DFT results

crystal & space group & theory & result \\
\hline
Sc5Au4Zn & P4/mmm & r2SCAN meta-GGA & volume 19.2 Å³/atom \\
Zr4NiCu & I422 & r2SCAN meta-GGA & bulk modulus 118 GPa \\
BaNi2Bi2 & C2/m & HSE06 hybrid DFT & calculated band gap 0.00 eV \\
NaInSi2O6 clinopyroxene & - & r2SCAN meta-GGA & elastic constant (C46) 0.6 GPa \\